When a P-on-S substitution in tetragonal MnS [#119] (1 in 16) is calculated with r2SCAN (remark: doubtful), the total magnetic moment per cell is 0.027 Bohr magnetons and the max. atomic spin moment m$_s$ is 4.128 Bohr magnetons.
When SrGaAlTe4 [P4/nbm] is calculated with r2SCAN+rVV10, the energy above the convex hull is 1 meV per atom, the cohesive energy E$_c$ is 3.61 eV atom⁻¹, the ρ is 5.04 g/cm^3 and the heat of formation with spin-orbit effects included is -0.928 eV atom⁻¹.
We ran optB88-vdW on cubic Au$_2$CoSn [#225] (remark: not the ground state; doubtful) and found that its magnetization M is 0.4 μB per atom.
We ran r2SCAN+rVV10 with independent particles and HSE06's gap on tetragonal Pb$_4$MgSeS$_4$ [#87] (gap: HSE06, wavelength: 589, thickness: 500) and found that its spread in the absorption edge across light polarizations is 0.04 eV, its optical absorption coefficient α at 589 nm is 5.06 per μm, its photovoltaic efficiency limit for an absorber thickness of 500 nm is 25.8 % and its ion-clamped dielectric constant within the independent-particle approximation (IPA) is 11.15.